| compound | symmetry | method | result |
|---|---|---|---|
| SrSb2Te8Se2 | #20 | HSEsol | calculated direct band gap 1.01 eV; bandgap calculated with spin–orbit coupling (SOC) 0.63 eV; D_calc 5.74 g/cm3; energy relative to competing phases 142 meV atom⁻¹ |
| Ni2IrZn | #25 | r2SCAN | CIELAB lightness 83; CIELAB red-green coordinate a* 1; yellowness (b*) 3; metric chroma C*_ab 3 |